Calculated properties

Q: What does hybrid DFT (HSE06) give for the S_Ta defect in amorphous O71.43Ta28.57 (avg. over sites) (remark: this method failed its lab check; a learned potential made the glass)?
A: The effective correlation energy U (charge 0) is -2.60 eV.

Q: What does hybrid DFT (HSE06) give for the P_Si defect in amorphous O66.67Hf16.67Si16.67 (avg. over sites) (remark: this method failed its lab check; a learned potential made the glass)?
A: The effective correlation energy U (charge 0) is -2.27 eV.